Simulation summary

Compound & Space group & Method & Result \\
\hline
Cs4SeF2 & Cmcm & r2SCAN+rVV10 & Cs–F nearest-neighbor distance 2.82 Å; Cs–Se nearest-neighbor distance 3.44 Å \\
Co$_2$Fe$_7$Y$_3$ & R$\bar{3}$m & DFT (r2SCAN) & Fe–Co nearest-neighbor distance 2.44 Å; d$_{NN}$(Fe–Fe) 2.57 Å; Y–Co nearest-neighbor distance 2.99 Å; Y–Fe nearest-neighbor distance 3.00 Å \\
I$_6$InRb$_2$Y & R3 & r2SCAN+rVV10 & Y–I nearest-neighbor distance 3.02 Å; In–I nearest-neighbor distance 3.34 Å; Rb–I nearest-neighbor distance 3.63 Å \\
Ba$_2$LaMoO$_6$ & C2/m & r2SCAN+U & Mo–O nearest-neighbor distance 1.91 Å; La–O nearest-neighbor distance 2.36 Å; Ba–O nearest-neighbor distance 2.75 Å \\
CuPb$_3$Zr$_5$ & P6$_3$/mcm & DFT (r2SCAN) & Zr–Cu nearest-neighbor distance 2.69 Å; d$_{NN}$(Zr–Zr) 2.97 Å; Zr–Pb nearest-neighbor distance 2.99 Å \\
copper metasilicate & Pmma & r2SCAN+rVV10 & Si–O nearest-neighbor distance 1.62 Å; Cu–O nearest-neighbor distance 1.91 Å \\
C$_{28}$H$_{26}$Cu$_2$N$_6$S$_4$ & P$\bar{1}$ & r2SCAN+rVV10 & H–C nearest-neighbor distance 1.08 Å; N–C nearest-neighbor distance 1.17 Å; d$_{NN}$(C–C) 1.36 Å; C–S nearest-neighbor distance 1.64 Å; N–Cu nearest-neighbor distance 1.92 Å \\
B$_2$CrHf & Amm2 & DFT (r2SCAN) & d$_{NN}$(B–B) 1.78 Å; Cr–B nearest-neighbor distance 2.18 Å; Hf–B nearest-neighbor distance 2.41 Å \\
AgPd$_3$Sr$_2$Zn$_4$ & P$\bar{4}$m2 & DFT (r2SCAN) & Pd–Zn nearest-neighbor distance 2.53 Å; Ag–Zn nearest-neighbor distance 2.59 Å; Sr–Zn nearest-neighbor distance 3.37 Å \\
La$_4$PtSTe$_2$ & P2/m & r2SCAN+rVV10 & La–Pt nearest-neighbor distance 2.91 Å; La–S nearest-neighbor distance 2.96 Å; La–Te nearest-neighbor distance 3.23 Å \\
GaOPS$_3$ & P1 & DFT (r2SCAN) & P–O nearest-neighbor distance 1.54 Å; Ga–O nearest-neighbor distance 1.90 Å; P–S nearest-neighbor distance 2.04 Å \\
Al$_4$Ni$_{15}$V & P4/mmm & DFT (r2SCAN) & d$_{NN}$(Ni–Ni) 2.46 Å; V–Ni nearest-neighbor distance 2.46 Å; Ni–Al nearest-neighbor distance 2.48 Å \\
HfP$_2$Rh$_2$ & P$\bar{3}$m1 & DFT (r2SCAN) & Rh–P nearest-neighbor distance 2.30 Å; Hf–P nearest-neighbor distance 2.69 Å \\
AuBaGe$_2$Zn & I$\bar{4}$m2 & DFT (r2SCAN) & d$_{NN}$(Ge–Ge) 2.62 Å; Au–Ge nearest-neighbor distance 2.66 Å; Zn–Ge nearest-neighbor distance 2.66 Å; Ba–Ge nearest-neighbor distance 3.46 Å \\
Cr$_4$N$_3$Zn$_3$Zr$_2$ & C2/c & DFT (r2SCAN) & Cr–N nearest-neighbor distance 2.03 Å; Zr–N nearest-neighbor distance 2.23 Å; d$_{NN}$(Zn–Zn) 2.57 Å \\
Er2MgS4 & Fd-3m & DFT (r2SCAN) & Mg–S nearest-neighbor distance 2.49 Å; Er–S nearest-neighbor distance 2.71 Å \\
NbPo2 & R3m & r2SCAN+rVV10 & Nb–Po nearest-neighbor distance 2.90 Å \\
AgAlZn$_2$ & R$\bar{3}$m & DFT (r2SCAN) & Zn–Al nearest-neighbor distance 2.71 Å; Ag–Zn nearest-neighbor distance 2.74 Å \\
C$_{30}$H$_{34}$ & P$\bar{1}$ & r2SCAN+rVV10 & C–H nearest-neighbor distance 1.08 Å; d$_{NN}$(C–C) 1.21 Å \\
Bi3O5 & C2/m & DFT (r2SCAN) & Bi–O nearest-neighbor distance 2.11 Å \\
Br$_2$H$_4$NRb & I4$_1$/amd & DFT (r2SCAN) & N–H nearest-neighbor distance 1.02 Å; H–Br nearest-neighbor distance 2.62 Å; Rb–Br nearest-neighbor distance 3.42 Å \\
Cd$_2$K$_2$S$_2$Se & C2/m & r2SCAN+rVV10 & Cd–S nearest-neighbor distance 2.57 Å; Cd–Se nearest-neighbor distance 2.57 Å; K–Se nearest-neighbor distance 3.21 Å \\
LiMnNaSe$_2$ & P3m1 & DFT (r2SCAN) & Mn–Se nearest-neighbor distance 2.50 Å; Li–Se nearest-neighbor distance 2.51 Å; Na–Se nearest-neighbor distance 2.96 Å \\
CoCr$_4$O$_8$Zn & F$\bar{4}$3m & r2SCAN+U & Co–O nearest-neighbor distance 1.97 Å; Zn–O nearest-neighbor distance 1.97 Å; Cr–O nearest-neighbor distance 1.99 Å \\